Calculated properties

At the HSE06+BSE level, delafossite AlAgO2 [R-3m, No. 166] (-0.75% uniaxial strain along [11-20]) shows an E_b (lowest direct exciton) of 0.382 eV, an energy of the lowest optically active exciton of 3.923 eV, an energy at which optical absorption first reaches 10 per micrometre of 3.701 eV, a 589 nm reflectivity of 17.93 % and a refractive index at a wavelength of 589 nm of 2.469.